Simulation summary

[PET-MAD-S 1.6 (machine-learned potential)] ordered Ba₀.₅Sr₀.₂₅Ca₀.₂₅ in Cmm2: volume of the unit cell = 442.5 Å³, number of atoms in the cell = 8
[HSE06] MgSiF₆ in P312: conventional cell volume = 130.9 Å³, number of atoms in the cell = 8
[rev-vdW-DF2] BeB₂C₂ in Pmmn: volume of the conventional unit cell = 155.2 Å³, number of formula units Z = 4, volume per atom = 7.760 Å³
[r2SCAN+rVV10] C₁₄H₁₆B₂F₄N₄ in P2₁/c: unit cell volume (80 atoms) = 712.0 Å³, volume per atom = 8.900 Å³
[HSE06] Cu2TiO3 in C2/m: cell volume (24 atoms) = 315.6 Å³
[GGA-PBEsol] InBiGaAlSb₄ in Aem2: cell volume V (Z = 4) = 1076 Å³
[PET-MAD-S 1.6 (machine-learned potential)] W₂S₅O in I4/mmm: cell volume V (16 atoms) = 369.2 Å³
[MACE-MPA-0 (machine-learned potential)] YSi2TaS8 in I-4m2: cell volume V = 526.0 Å³, number of formula units Z = 2
[GGA-PBEsol] K₃NbO₂SeS in Cm: volume of the unit cell (Z = 2) = 444.4 Å³, volume per atom = 27.78 Å³
[r2SCAN+D3(BJ)] N in Immm: volume of the unit cell (4 atoms) = 79.74 Å³
[GGA-PBE] zircon-type ScPO₄: volume of the conventional unit cell (24 atoms) = 259.3 Å³
[r²SCAN] MnNiGe in F4̄3m: conventional cell volume (Z = 4) = 173.8 Å³
[r2SCAN+U] LiVPO₄ in Pnma: conventional cell volume = 292.0 Å³, number of formula units Z = 4
[PET-OMat-S+D3(BJ) (machine-learned potential)] SrBiO₂I in Cmcm: cell volume = 455.0 Å³, number of formula units Z = 4, volume per atom = 22.75 Å³
[GGA-PBE] WOs in P6̄m2: unit cell volume (2 atoms) = 30.42 Å³, volume per atom = 15.21 Å³
[HSE06] HfZnCuAl in F-43m: volume of the unit cell = 249.4 Å³, number of atoms in the cell = 16